First-principles data

Calculations on AuCu3In (Imma, no. 74) with GAM yield a N(E) within ~0.2 eV of EF of 0.286 states/eV per atom.
Calculations on Pt2In3 (P-3m1) (-3% uniaxial strain along [11-20]) with DFT-r2SCAN yield a N(E) within ~0.2 eV of EF of 0.222 states/eV per atom and a uniaxial stress (tension positive) of -2.891 GPa.
Calculations on Ba2IrPtSe6 (Fm-3m, no. 225) (pressurized to 4 GPa) with MS0 yield a N(E) within ~0.2 eV of EF of 1.056 states/eV per atom.
With DFT-r2SCAN, we obtain for ZnTl2 (I4/mcm) (remark: doubtful: it relaxed to a cell whose proportions differ from the given one's by over 8%) a N(E) within ~0.2 eV of EF of 0.371 states/eV per atom.
With v2-sregTM, we obtain for AgCu3 (C2/m, no. 12) (ε_biax = +1.2% in the (001) plane) a N(E) within ~0.2 eV of EF of 0.306 states/eV per atom and a Fermi-surface average of vF of 9.933 10⁵ m/s.
Calculations on NbNi2Zn (P4/mmm, no. 123) with DFT-HSE06 yield a N(E) within ~0.2 eV of EF of 0.381 states/eV per atom and a Fermi-surface average of vF of 5.609 10⁵ m/s.
With DFT-PBEsol, we obtain for MgLa2CrO6 (R-3, no. 148) (ε_biax = +1.6% in the (0001) plane) a N(E) within ~0.2 eV of EF of 0.532 states/eV per atom, a spin polarisation of the electronic states near the Fermi level of 100 %, a maximum spin magnetic moment on a single atom of 1.877 μB, an elastic strain energy of 5.653 meV atom⁻¹ and a half-trace of the in-plane stress tensor (compression negative) of 5.046 GPa.
Calculations on MgTaN2 (R-3m, no. 166) with DFT-HSE06 yield a N(E) within ~0.2 eV of EF of 0.213 states/eV per atom and a Fermi-surface average of vF of 8.015 10⁵ m/s.
With DFT (LDA), we obtain for Sr2RhCdN (P4/mmm) (-2% uniaxial strain along [001]) a N(E) within ~0.2 eV of EF of 0.372 states/eV per atom, an elastic strain energy of 7.737 meV atom⁻¹ and a uniaxial stress (tension positive) of -5.792 GPa.
With r²SCAN-L, we obtain for PrPt5 (P6/mmm, no. 191) a N(E) within ~0.2 eV of EF of 1.521 states/eV per atom, a spin polarisation of the electronic states near the Fermi level of 57.73 % and a maximum spin magnetic moment on a single atom of 2.009 μB.
With DFT-PBEsol, we obtain for Y4Pt3Ga (Pmm2, no. 25) (ε_biax = -2% in the (001) plane) a N(E) within ~0.2 eV of EF of 0.724 states/eV per atom, an elastic strain energy of 7.220 meV atom⁻¹ and a half-trace of the in-plane stress tensor (compression negative) of -2.651 GPa.
Calculations on Y2Ir2In (Immm) (+3% biaxial strain in the (100) plane) with DFT-PBEsol yield a N(E) within ~0.2 eV of EF of 0.669 states/eV per atom, an elastic strain energy of 16.94 meV atom⁻¹ and a half-trace of the in-plane stress tensor (compression negative) of 3.968 GPa.
Calculations on Ti4InC2O (P-6m2, no. 187) with HISS yield a N(E) within ~0.2 eV of EF of 0.260 states/eV per atom, a Voigt–Reuss–Hill shear modulus of 139.6 GPa, a modulus of elasticity (Hill average) of 336.6 GPa, an elastic stiffness coefficient c11 of 408.2 GPa, an elastic stiffness coefficient c12 of 85.58 GPa and an elastic stiffness coefficient c13 of 85.85 GPa.
Calculations on Ce3Ni2B2N3 (I4/mmm, no. 139) (ε_biax = -0.5% in the (001) plane) with DFT-r2SCAN yield a N(E) within ~0.2 eV of EF of 0.943 states/eV per atom, an elastic strain energy of 0.592 meV atom⁻¹ and a half-trace of the in-plane stress tensor (compression negative) of -1.796 GPa.
With optB88-vdW, we obtain for MgLa2Y (P4/mmm) a N(E) within ~0.2 eV of EF of 1.258 states/eV per atom and a Fermi-surface average of vF of 2.786 10⁵ m/s.
Calculations on CoPd4Ga5 (P4/mmm) with MS-B86bl yield a N(E) within ~0.2 eV of EF of 0.393 states/eV per atom, a spin polarisation of the electronic states near the Fermi level of -4.47 % and a maximum spin magnetic moment on a single atom of 0.914 μB.